Computed values

compound  symmetry  method  result
Sm$_{4}$MgRu  F$\bar{4}$3m, #216  DFT-r2SCAN  unit cell volume (96 atoms) 2700 Å³
zinc-blende titanium carbide  -  SCAN  unit cell volume 104.6 Å³; number of atoms in the cell 8
Zn$_{2}$SiGeSb$_{4}$  I$\bar{4}$, #82  PET-MAD-S 1.6 (machine-learned potential)  unit cell volume (16 atoms) 447.2 Å³
SrFe$_{2}$O$_{6}$  P$\bar{3}$1m, #162  PET-OMat-S (machine-learned potential)  unit cell volume (9 atoms) 117.2 Å³
Mg$_{3}$VS$_{4}$  P$\bar{3}$m1, #164  r2SCAN+rVV10  unit cell volume (24 atoms) 410.4 Å³; volume per atom 17.10 Å³
calcium nickel nitride  P4$_{2}$/mmc, #131  DFT-PBEsol  unit cell volume (Z = 2) 85.93 Å³
Ta2Mn  Cmcm  DFT-r2SCAN  unit cell volume (Z = 4) 185.5 Å³
ZrTa$_{5}$C$_{6}$  C2/m, #12  DFT-PBE  unit cell volume 275.5 Å³; number of atoms in the cell 24
Ti3TaNi2Al6  P2/m  PET-OMat-S (machine-learned potential)  unit cell volume 179.7 Å³; number of atoms in the cell 12
CsRbInBr$_{5}$  Pmmm, #47  B3LYP  unit cell volume 355.3 Å³; number of atoms in the cell 8; volume per atom 44.41 Å³
Zr$_{3}$Mo$_{3}$SiC$_{5}$  R3m, #160  DFT-r2SCAN  unit cell volume (hexagonal axes) 442.1 Å³; number of atoms in the cell 36
YInSc$_{2}$B$_{2}$N$_{6}$  Cm, #8  DFT-PBEsol  unit cell volume (24 atoms) 267.8 Å³